First-principles data

Compound & Space group & Case & Method & Result \\
\hline
3C-silicon carbide & - & conduction-band electrons & HSE06 + SOC & highest power factor over relaxation time (300 K) 7.7 ×10¹⁰ W/(m K² s); highest power factor over relaxation time (600 K) 21 ×10¹⁰ W/(m K² s); highest power factor over relaxation time (900 K) 38 ×10¹⁰ W/(m K² s) \\
V3Ir4Al8 & Pm-3m & - & r2SCAN + SOC & spin magnetisation 0.40 T \\